Calculations on the titanium hafnium molybdenum carbide Ti2HfMoC4 (P2/m) with DFT-PBE yield a unit cell volume of 86.16 Å³ and a number of formula units Z of 1.
With r2SCAN+U+rVV10, we obtain for the nickel tungsten oxide NiW2O7 (P-1) a unit cell volume of 446.0 Å³ and a number of atoms in the cell of 40.
Calculations on Al3GaN4 (Pm-3m) with MACE-MPA-0+D3(BJ) (machine-learned potential) yield a unit cell volume of 68.04 Å³ and a number of formula units Z of 1.
Calculations on LiNpBr4 (Imma) with r2SCAN+rVV10 yield a unit cell volume (24 atoms) of 750.0 Å³.
Calculations on K2HfO2(O2) (C2/c) with DFT (r2SCAN) yield a unit cell volume of 460.9 Å³, a number of atoms in the cell of 28 and a volume per atom of 16.46 Å³.
Calculations on LaRu2BGe2 (P4/mmm) with DFT-PBEsol yield a unit cell volume (6 atoms) of 96.07 Å³.
Calculations on Pb2SnSTe2 (I4/mmm) with DFT-PBEsol yield a unit cell volume of 365.8 Å³, a number of formula units Z of 2 and a volume per atom of 30.48 Å³.
With DFT (r2SCAN), we obtain for CsBi(SO4)2 (P-3) a unit cell volume (12 atoms) of 209.3 Å³.
With DFT-PBEsol, we obtain for the Mn-Ru compound MnRu3 (R-3m) (remark: not the ground state) a unit cell volume (hexagonal axes) of 161.5 Å³, a number of formula units Z of 3 and a volume per atom of 13.46 Å³.
Calculations on γ''-iron mononitride with DFT-PBEsol yield a unit cell volume (8 atoms) of 72.72 Å³ and a volume per atom of 9.090 Å³.
Calculations on ordered AlP0.5As0.5 (R3m) with DFT (LDA) yield a unit cell volume (hexagonal axes, 12 atoms) of 254.1 Å³.
With DFT-PBEsol, we obtain for the cesium rubidium tin fluoride CsRbSnF6 (P3m1) a unit cell volume of 162.9 Å³ and a number of atoms in the cell of 9.
Calculations on SrAuGa2Sn (Imm2) with PET-MAD-S 1.6 (machine-learned potential) yield a unit cell volume (10 atoms) of 231.5 Å³.
With MACE-MPA-0 (machine-learned potential), we obtain for the tin hafnium zirconium oxide Sn2HfZrO6 (P4/mmm) a unit cell volume of 144.6 Å³, a number of atoms in the cell of 10 and a volume per atom of 14.46 Å³.
Calculations on MoSnTe4 (Cmc21) with r2SCAN+rVV10 yield a unit cell volume (24 atoms) of 707.8 Å³ and a volume per atom of 29.49 Å³.
Calculations on MgHfBi (P4/nmm) with PET-OMat-S (machine-learned potential) yield a unit cell volume of 147.3 Å³ and a number of formula units Z of 2.
With DFT (LDA), we obtain for MgPb4SSe4 (R3m) a unit cell volume (hexagonal axes) of 966.9 Å³ and a number of atoms in the cell of 30.
Calculations on monoclinic boron trisulfide with rev-vdW-DF2 yield a unit cell volume of 780.4 Å³ and a number of atoms in the cell of 40.
Calculations on trilithium niobate (I4/mmm) with hybrid DFT (HSE06) yield a unit cell volume of 142.2 Å³ and a number of atoms in the cell of 16.
With r2SCAN+rVV10, we obtain for calcium boride (Pm-3m) a unit cell volume of 70.49 Å³ and a number of formula units Z of 1.
Calculations on the lanthanum bismuth nitride La2BiN (P4/nmm) with r2SCAN+rVV10 yield a unit cell volume of 219.8 Å³, a number of formula units Z of 2 and a volume per atom of 27.47 Å³.
With PET-OMat-S (machine-learned potential), we obtain for the V-Ni compound V4Ni (Fmmm) a unit cell volume (Z = 4) of 258.8 Å³.
With DFT (r2SCAN), we obtain for Pd2Pt5Hg2Bi4Te2 (R-3m) a unit cell volume (hexagonal axes) of 1013 Å³, a number of formula units Z of 3 and a volume per atom of 22.52 Å³.
Calculations on the calcium mercury phosphide Ca2HgP2 (I4/mmm) with SOGGA yield a unit cell volume (10 atoms) of 260.2 Å³.
With DFT (r2SCAN), we obtain for wurtzite beryllium monosulfide (P6_3mc) a unit cell volume (4 atoms) of 57.84 Å³.
With PET-OMat-S (machine-learned potential), we obtain for the Cu-Cd compound CuCd3 (Pm-3m) a unit cell volume (Z = 1) of 76.39 Å³.
With DFT-PBEsol, we obtain for the Ta-Co-Cu-Al compound Ta4CoCuAl4 (Amm2) a unit cell volume (20 atoms) of 299.6 Å³.
Calculations on Ba2Eu2Sb2O (I4/mmm) with r2SCAN+rVV10 yield a unit cell volume (14 atoms) of 441.1 Å³.
With PET-OMAD-S (machine-learned potential), we obtain for the Ca-Ag-Bi compound CaAgBi (P6_3mc) a unit cell volume (6 atoms) of 153.7 Å³ and a volume per atom of 25.61 Å³.
With PET-OMat-S (machine-learned potential), we obtain for the Cr-Sn compound Cr4Sn (I4/m) a unit cell volume of 131.5 Å³ and a number of atoms in the cell of 10.
Calculations on the platinum telluride PtTe (R-3m) with vdW-DF-cx yield a unit cell volume (hexagonal axes) of 286.4 Å³ and a number of atoms in the cell of 12.
Calculations on the Ba-Pd-Zn compound BaPdZn3 (Cmcm) with DFT (r2SCAN) yield a unit cell volume of 420.8 Å³ and a number of atoms in the cell of 20.